DFT results

r2SCAN gives Na3LuBr6 [R3, rhombohedral] a static dielectric constant κ of 6.